Crystal  Space group  Case  experiment  Method  Result
AuKLi₂O₂  I4mm  ε_[110] = +0.5%, uniaxial  -  PBE  mean atomic volume 15.0 A^3/atom
hcp cadmium metal  -  -  -  r²SCAN  min. optical phonon freq. at Γ (imag. as negative) 36.50 cm^-1
barium bromide  Pnma  lattice parameters set to BaCl₂ values  -  LDA  calculated direct gap E_g,dir 3.494 eV
ZrO2  P42/nmc  +2% uniaxial strain along [110]  unstrained ZrO2 (P42/nmc): thermal conductivity = 2.3 W/(m K) (TZP ceramic); unstrained ZrO2 (tetragonal, P42/nmc): thermal conductivity = 2.5 W/(m K) (ceramic, 293 K, Y2O3-stabilised (Y-TZP))  PBEsol  min. optical phonon freq. at Γ (imag. as negative) 93.12 cm^-1; κ_l,avg (300 K) 4.457 W/m·K; 300 K lattice thermal conductivity (LTC) transverse to the c axis 4.902 W/m·K; c-axis lattice thermal conductivity at 300 K 3.566 W/m·K; κ_l,avg (300 K, no isotope scattering) 4.468 W/m·K